First-principles data

r2SCAN predicts that RuCo2Ni2 (#12) (remark: another spin order may be lower) has a net moment of 5.32 μB/formula unit.